1. CaAsP in Pm, at 600 K: DFT-r2SCAN frequency ω at which the normalized cumulative κL of 100 nm grains reaches 50% 74 cm^-1, frequency ω at which the normalized cumulative κL of 100 nm grains reaches 90% 163 cm^-1
2. BaLaTi2O6 in P4/mmm: PBEsol+DMFT maximum long-time d-shell magnetic moment in the paramagnetic phase 0.189 Bohr magnetons, max. d-shell μ_inst 1.258 Bohr magnetons, quasiparticle mass enhancement 1.379
3. PtAuZn2 in P4/mmm: DFT-r2SCAN main component Vzz of the EFG tensor at Zn -1.20 ×10²¹ V/m², zinc electric field gradient (EFG) asymmetry parameter 0.00, Zn quadrupolar coupling constant CQ (absolute value) 3.55 MHz, frequency of the uppermost Zn NQR line 1.07 MHz
4. Hf2CrIr in Fm-3m: DFT-r2SCAN density of states at the Fermi level 0.82 per eV per atom
5. Na3CeNp2S6 in C2/m: DFT-r2SCAN energy above the convex hull 0.0 meV per atom, energy of cohesion 4.79 eV/atom, crystallographic density Dx 4.97 g/cm3, formation enthalpy with spin-orbit coupling -1.953 eV/atom
6. PtSSe in P-3m1, two-dimensional (2D) nanosheet, 1 layer: rev-vdW-DF2 cleavage energy Ecl 0.4 J m⁻²
7. SiC, B migration by the vacancy mechanism, 4H, on C's site, paired with a vacancy of C, charge -1: RPA+ on HSE06's orbitals (remark: this method missed its lab check) (0 0 1) in-plane migration barrier 4.17 eV
8. BaNd2NiO5 in Immm: DFT-HSE06 (remark: 4f moments left out) largest absolute integrated magnetization in any Ni atomic sphere 1.64 Bohr magnetons